{"compound": "BaGe4O9 (barium tetragermanate)", "space_group": "P321", "method": "r2SCAN meta-GGA", "average linear CTE at 100 K [ppm/K]": 2.6, "average linear CTE at 200 K [ppm/K]": 4.1, "average linear CTE at 300 K [ppm/K]": 5.2, "average linear CTE at 400 K [ppm/K]": 5.9, "average linear CTE at 500 K [ppm/K]": 6.3, "average linear CTE at 700 K [ppm/K]": 6.7}